When Tl$_2$Ba$_2$PbCu$_2$O$_8$ (I4/mmm, no. 139) is calculated with HSE, the sizes of the largest moments within atomic spheres (Cu) is 0.66 μB.
When WSe6AtCl6 (P-1) is calculated with HSE, the sizes of the largest moments within atomic spheres (W) is 0.58 μB.
We ran HSE on MgMn$_2$Ge$_4$O$_{12}$ (C2, no. 5) and found that its sizes of the largest moments within atomic spheres (Mn) is 3.34 μB.
We ran HSE on CsSn$_2$VBr$_8$ (P$\bar{1}$, no. 2) and found that its sizes of the largest moments within atomic spheres (V) is 1.84 μB.
When CaNiRuO$_6$ (C2, no. 5) is calculated with HSE, the sizes of the largest moments within atomic spheres (Ru) is 1.01 μB and the sizes of the largest moments within atomic spheres (O) is 0.16 μB.
We ran HSE on Cs3RbRh2O6 (C2/m) and found that its sizes of the largest moments within atomic spheres (Rh) is 0.44 μB and its sizes of the largest moments within atomic spheres (O) is 0.19 μB.
We ran HSE on Li$_4$FeSbTe$_2$O$_{12}$ (P1, no. 1) and found that its sizes of the largest moments within atomic spheres (Fe) is 4.02 μB.
We ran HSE on CsLaNiBr6 (P312) and found that its sizes of the largest moments within atomic spheres (Ni) is 1.67 μB.
When PbCuF6 (P-1) is calculated with HSE, the sizes of the largest moments within atomic spheres (Cu) is 0.84 μB.
We ran HSE on Na$_2$NiCl$_5$ (P2$_1$/m, no. 11) and found that its sizes of the largest moments within atomic spheres (Ni) is 1.05 μB.
We ran HSE on TlCaMnBr$_5$ (C2/c, no. 15) and found that its sizes of the largest moments within atomic spheres (Mn) is 4.44 μB.
We ran HSE on Bi$_2$NiPtO$_6$ (R3, no. 146) and found that its sizes of the largest moments within atomic spheres (Ni) is 1.69 μB.
When SrPt$_2$O$_4$ (P$\bar{1}$, no. 2) is calculated with HSE, the sizes of the largest moments within atomic spheres (Pt) is 0.42 μB and the sizes of the largest moments within atomic spheres (O) is 0.14 μB.
We ran HSE on RbKNbBr6 (P-31c) and found that its sizes of the largest moments within atomic spheres (Nb) is 0.70 μB.
We ran HSE on Ce3VO6 (R-3) and found that its sizes of the largest moments within atomic spheres (V) is 1.62 μB and its sizes of the largest moments within atomic spheres (Ce) is 0.93 μB.
When CsRbCoCl4 (P21/m) is calculated with HSE, the sizes of the largest moments within atomic spheres (Co) is 2.58 μB.
When TaNb2WSe8 (Imm2) is calculated with HSE, the sizes of the largest moments within atomic spheres (Nb) is 0.56 μB, the sizes of the largest moments within atomic spheres (W) is 0.25 μB and the sizes of the largest moments within atomic spheres (Ta) is 0.23 μB.
We ran HSE on NiCl$_2$F$_2$ (P4/mbm, no. 127) and found that its sizes of the largest moments within atomic spheres (Ni) is 1.72 μB.
When Fe$_3$(O$_2$)$_4$(PO$_4$)$_2$ (C2/m, no. 12) is calculated with HSE, the sizes of the largest moments within atomic spheres (Fe) is 3.94 μB and the sizes of the largest moments within atomic spheres (O) is 0.41 μB.
When Sr2AlZrO6 (Fm-3m) is calculated with HSE, the sizes of the largest moments within atomic spheres (O) is 0.17 μB.
We ran HSE on RbPbMn$_2$Br$_8$ (P$\bar{3}$, no. 147) and found that its sizes of the largest moments within atomic spheres (Mn) is 4.33 μB and its sizes of the largest moments within atomic spheres (Pb) is 0.12 μB.
We ran HSE on Ba$_4$Rh$_3$ZrO$_{12}$ (R$\bar{3}$m, no. 166) and found that its sizes of the largest moments within atomic spheres (Rh) is 0.56 μB and its sizes of the largest moments within atomic spheres (O) is 0.12 μB.
When CuAuO2 (I4122) is calculated with HSE, the sizes of the largest moments within atomic spheres (Cu) is 0.67 μB and the sizes of the largest moments within atomic spheres (Au) is 0.46 μB.
We ran HSE on LiMnP3O9 (P212121) and found that its sizes of the largest moments within atomic spheres (Mn) is 4.28 μB.